{"formula": "Nb2TaMo2", "sg": "I4/mmm", "xc": "PET-OMat-S (machine-learned potential)", "volume of the unit cell [Å³]": 172.0, "number of atoms in the cell": 10}